Simulation summary

TiSiC2 [P-4m2] by SCAN (remark: doubtful: it includes the strain energy of another functional's geometry) => E_form -0.15 eV atom⁻¹
MgLiN2 [P63/mmc] by r2SCAN => E_form -0.42 eV atom⁻¹